formula  symmetry  method  result
tetragonal YAu4Ag2  I4/mmm  WC  cell volume 266.1 Å³; number of atoms in the cell 14
Y6Pd2LiAg3  I4mm  r²SCAN  cell volume (Z = 2) 555.2 Å³
rhombohedral SrAu2Cd  R-3m  HSE06  cell volume (hexagonal axes, 12 atoms) 305.4 Å³
orthorhombic Sr2OI2  Ibam  r²SCAN  cell volume 643.2 Å³; number of atoms in the cell 20
tetragonal ordered Hf0.25Zr0.75Se2  I-42m  r²SCAN  cell volume (24 atoms) 582.8 Å³
trigonal NaY2I6  P312  r²SCAN+rVV10  cell volume 700.2 Å³; number of atoms in the cell 18; volume per atom 38.90 Å³
Be3N2  Ia-3  r²SCAN  cell volume 534.4 Å³; number of atoms in the cell 80
tetragonal Pd7Ni2Cu19  P4/mmm  PBE  cell volume 358.7 Å³; number of formula units Z 1
tetragonal CoMnSe2  P-4m2  r²SCAN+rVV10  cell volume (8 atoms) 180.9 Å³
orthorhombic Tl2TeBr  Cmcm  r²SCAN+rVV10  cell volume 526.4 Å³; number of formula units Z 4; volume per atom 32.90 Å³
rhombohedral In7As2Sb5  R3m  PET-MAD-S 1.6 (machine-learned potential)  cell volume (hexagonal axes, Z = 3) 1387 Å³
Ti2SSe3  P3m1  LDA  cell volume (6 atoms) 117.9 Å³
NaGdSi2N4  I-4  r²SCAN  cell volume 187.5 Å³; number of atoms in the cell 16
V3PN  Cmcm  PBEsol  cell volume 215.7 Å³; number of formula units Z 4
indium(III) phosphide  -  PBE  cell volume 210.3 Å³; number of formula units Z 4
ReOs  Pmma  LDA  cell volume 55.48 Å³; number of atoms in the cell 4
ferruccite (NaBF4)  Cmcm  MS2  cell volume (24 atoms) 285.1 Å³
tetragonal Sc2Au3  I4/mmm  r²SCAN  cell volume (10 atoms) 187.8 Å³; volume per atom 18.78 Å³
Pd3Zn  P-6m2  r²SCAN  cell volume 58.37 Å³; number of formula units Z 1
orthorhombic LaBi3O4S2  Amm2  PBEsol  cell volume 354.0 Å³; number of atoms in the cell 20
HfNb3C3  I4132  r²SCAN  cell volume (56 atoms) 728.0 Å³
tetragonal RbCuF4  P4/mbm  PBE  cell volume (12 atoms) 187.0 Å³
monoclinic PbSnSTe  Cm  PBEsol  cell volume 454.8 Å³; number of atoms in the cell 16; volume per atom 28.43 Å³
wurtzite magnesium telluride  -  PBEsol  cell volume 133.7 Å³; number of atoms in the cell 4
Mn2FeN2  I4/mmm  r²SCAN  cell volume (10 atoms) 103.0 Å³; volume per atom 10.30 Å³
Pd3AgCu2Sn2  Pm  PET-OMAD-S (machine-learned potential)  cell volume 123.7 Å³; number of atoms in the cell 8; volume per atom 15.47 Å³
triclinic In2LuAlSe2S4  P1  r²SCAN  cell volume (Z = 1) 224.3 Å³
tetragonal MnRh5Cu2  I4/mmm  PBEsol  cell volume 204.8 Å³; number of formula units Z 2
Sc8Se3S4  C2/m  r²SCAN  cell volume (30 atoms) 591.0 Å³; volume per atom 19.70 Å³
cubic MgCdAl4O8  F-43m  SevenNet-l3i5 (machine-learned potential)  cell volume 580.0 Å³; number of formula units Z 4; volume per atom 10.36 Å³
orthorhombic BaAgZn2Ga  Imm2  r²SCAN  cell volume 226.1 Å³; number of formula units Z 2
orthorhombic CaLaIn4  Imm2  vdW-DF-C09  cell volume 325.1 Å³; number of formula units Z 2; volume per atom 27.09 Å³